Cd2GeI6 [R-3m] / DFT-HSE06 / theoretical smallest direct gap 2.99 eV / theoretical band gap including spin-orbit coupling 2.57 eV / theoretical lowest direct energy gap with spin–orbit effects 2.76 eV